Simulation summary

MoCo₄Rh₂Ga (P4/mmm) by DFT-LDA (remark: doubtful: it includes the strain energy of another functional's geometry) → energy relative to the composition-weighted average of MoRh₆Ga and MoCo₆Ga in their P4/mmm forms 33.88 meV/atom